Compound	Symmetry	Functional	Magnetization M [Bohr magnetons per atom]
calcium iridium hydride (Ca2IrH4)	I4/mmm, no. 139	PBEsol	0.0